Task: estimate the r2SCAN + spin-orbit coupling result for electrons as charge carriers in GeSe2Sr (Pmc2_1, No. 26) (remark: The undoped crystal's own electrons and holes change the coefficient by 10 μV/K or more up to 10¹⁸ per cm³ at 900 K, and the second set's often at heavier doping and lower temperature too. Those values hang on the gap, and on giving electrons and holes the same relaxation time. r2SCAN usually makes a gap too narrow. HSE06 gives these bands a gap of 1.07 eV).
Answer: maximum power factor divided by relaxation time at room temperature 3.9 ×10¹⁰ W/(m K² s), maximum power factor divided by relaxation time at 600 K 13 ×10¹⁰ W/(m K² s) and maximum power factor divided by relaxation time at 900 K 25 ×10¹⁰ W/(m K² s)